Computed values

Q: What does r²SCAN give for Pd7MnSb2As2 (space group I4/mmm, no. 139)?
A: The resistivity–mean free path product along the worst axis is 33.3 ×10⁻¹⁶ Ω m² and the spin polarization of the current is -8 %.

Q: What does GGA-PBEsol give for Pd21Mn11 (space group P4/mmm, no. 123)?
A: The volume is 14.2 Å3/atom.

Task: estimate the r2SCAN+U result for MnLi2Cl5 (space group Cm, no. 8).
Answer: largest spin magnetic moment in an atom-centered sphere 3.74 μB

Q: What does r2SCAN+rVV10 give for the 121Sb Mössbauer spectrum of SbClF8 (space group P-1, no. 2)?
A: The site-averaged isomer shift δ_IS (rel. to InSb) is 9.81 mm/s.

Q: What does r2SCAN+rVV10 give for the rhombohedral NaYS2 (0001)/rhombohedral RbYS2 (0001) interface?
A: The ideal work of separation (W_sep) is 1.11 J/m², the d_min (film–substrate) is 3.06 Å and the dipole potential step across the interface is 1.70 eV.

Q: What does r²SCAN give for Au3AgY (space group P2_1/m, no. 11)?
A: The formation energy is -0.55 eV atom⁻¹.

Task: estimate the r²SCAN result for Rh3NiY4 (space group Pm, no. 6).
Answer: volume 20.9 Å3/atom

Q: What does HSE06 + SOC give for electrons in wurtzite-derived Zn2PN3?
A: The Seebeck coefficient (1e+18 cm⁻³ doping, 600 K) is -446 μV K⁻¹, the Seebeck coefficient (1e+19 cm⁻³ doping, 600 K) is -253 μV K⁻¹ and the Seebeck coefficient (1e+20 cm⁻³ doping, 600 K) is -93 μV K⁻¹.